First-principles data

crystal & symmetry & case & theory & remark & result \\
\hline
orthorhombic Ca5LaAg6 & #65 & - & r2SCAN & - & colour CIELAB (L*) 80; colour CIELAB (a*) -8; colour CIELAB (b*) 2; colour CIELAB (C*) 8 \\
hexagonal BaAg2Al & #194 & (10-10) face, 7.9-Å-thick slab & HSE06 & doubtful & density of states within about 0.2 eV of the Fermi level 0.618 states/eV per atom \\
monoclinic V2Re2Mo3 & #12 & - & PBEsol+SOC & - & calculated band gap 0.0 eV \\
Sr(BrO3)2·H2O & C2/c & electrons & r2SCAN with spin–orbit coupling & - & Seebeck coefficient at 900 K (doping 1e+18 per cm³) -748 μV/K; Seebeck coefficient at 900 K (doping 1e+19 per cm³) -550 μV/K; Seebeck coefficient at 900 K (doping 1e+20 per cm³) -352 μV/K; Seebeck coefficient at 900 K (doping 1e+21 per cm³) -158 μV/K \\
monoclinic Cs2LaBiTe4 & #10 & - & r2SCAN & - & lowest optical phonon at the zone centre (negative if imaginary) 29.24 cm⁻¹; mean electronic relative permittivity 7.146; long-wavelength refractive index (mean over directions) 2.673 \\
Ho2Mo2C3 & C2/m & - & r2SCAN & - & mean interband ε2 from 800 to 2500 nm 27 \\
Pa-3 PtAs2(100) on F-43m CdS(100) & - & - & r2SCAN+rVV10 & - & work of separation 1.22 J/m²; shortest distance across 2.41 Å; interface dipole -1.39 eV \\
trigonal Hf2Co3Al & #164 & - & r2SCAN & - & volume 14 Å³ per atom \\
stannite CuZn2InSe4 & - & In vacancy & r2SCAN with HSE06 band edges & - & unpaired electrons (charge +2) 1; unpaired electrons (charge +1) 0.00; unpaired electrons (charge 0) 1; unpaired electrons (charge -1) 2; unpaired electrons (charge -2) 1; unpaired electrons (charge -3) 0.00 \\
perovskite strontium hafnium sulfide & - & T/K = 300 & r2SCAN & - & median free path (heat carriers) 29 nm; median speed (heat carriers) 2.3 km/s; median lifetime (heat carriers) 11 ps \\
tetragonal NaInTe2 & #140 & - & AM05 & - & formation energy -0.6 eV per atom \\
Ga7AlO12 & P-1 & - & HSE06 & - & calculated band gap 4.4 eV \\
cubic AuCoP & #216 & - & PBEsol & - & lowest optical phonon at the zone centre (negative if imaginary) 169.3 cm⁻¹ \\
Ba2SrCo2O6 & R-3m & - & r2SCAN+U & - & magnetic moment 0.0 μB per atom \\
trigonal LiCaYBr6 & #163 & Mg at the Li position & r2SCAN+rVV10 with HSE06 band edges & further charges may be stable & emission width at 300 K (hole capture at charge 0) 0.37 eV \\
orthorhombic Ag2SnSe2S & #36 & - & r2SCAN+rVV10 & - & mean Bader charge (Ag) 0.36 e; mean Bader charge (Sn) 1.38 e; mean Bader charge (Se) -0.62 e; mean Bader charge (S) -0.85 e \\
C13H20O7 & P21 & - & r2SCAN+rVV10 & - & energy above hull 240 meV/atom; cohesive energy 4.54 eV/atom; density 1.45 g/cm³ \\
orthorhombic La2Fe3MoC4 & #21 & - & PBEsol & - & bulk modulus 132 GPa \\
tetragonal Ba2Ag3AlSn4 & #115 & - & r2SCAN & - & density 6.85 g/cm³ \\
tetragonal Ac3O4I & #123 & T/K = 300 & r2SCAN & - & frequency below which heat is carried (50%) 56 cm-1; frequency below which heat is carried (90%) 278 cm-1 \\
tetragonal MgAg2Ga & #123 & - & r2SCAN & - & colour CIELAB (L*) 90; colour CIELAB (a*) 1; colour CIELAB (b*) 13; colour CIELAB (C*) 13 \\
triclinic C6H20CuNiO16 & #2 & - & r2SCAN+U+rVV10 & - & Curie Weiss temperature -0.15 K \\
tetragonal CsIn3 & #119 & - & r2SCAN & - & elastic constant (C11) 55.2 GPa; elastic constant (C12) 6.8 GPa; elastic constant (C13) 12.0 GPa; elastic constant (C33) 56.9 GPa; elastic constant (C44) 16.0 GPa; elastic constant (C66) 8.0 GPa \\
rhombohedral Ag3TeSe3Br & #160 & - & PBEsol & doubtful & mean electronic relative permittivity 9.120; long-wavelength refractive index (mean over directions) 3.020 \\
trigonal SnSe2 (0001)/trigonal MgBr2 (0001) & - & - & r2SCAN+rVV10 & - & work of separation 0.231 J/m²; shortest distance across 3.95 Å; interface dipole 0.0694 eV \\
monoclinic Cs3GaTe3 & #12 & - & r2SCAN with spin–orbit coupling & - & valence spin splitting 0.00 meV; valence spin splitting coefficient α 0.00 eV Å; conduction spin splitting 0.00 meV; conduction spin splitting coefficient α 0.00 eV Å \\
tetragonal Cs5CuO2Te & #123 & - & PET-OMat-S (machine-learned potential) & - & shear modulus (Hill average) 7.07 GPa; Young's modulus (Hill average) 18.62 GPa; elastic constant C11 28.83 GPa; elastic constant C12 8.27 GPa; elastic constant C13 11.53 GPa; elastic constant C33 32.17 GPa \\
orthorhombic Na2MnF4 & #69 & - & HSE06 & - & calculated band gap 3.8 eV \\
orthorhombic Ba24Zr3RuO31S & #25 & - & r2SCAN & - & density 5.55 g/cm³; energy above competing phases 81 meV/atom; cohesive energy 5.55 eV/atom \\
tetragonal Hf2Mo2C3 & #139 & - & SevenNet-0 (machine-learned potential) & - & lowest optical phonon at the zone centre (negative if imaginary) 102.4 cm⁻¹ \\
monoclinic ZrSbS4 & #12 & - & r2SCAN+rVV10 & - & formation energy -1.0 eV per atom \\
YbBi2O4I & P4/mmm & - & r2SCAN & - & bulk over shear modulus 1.74; longitudinal sound speed 3.83 km/s; transverse sound speed 2.18 km/s; mean sound speed 2.43 km/s; Debye temperature 275 K; minimum lattice thermal conductivity 0.66 W/(m K) \\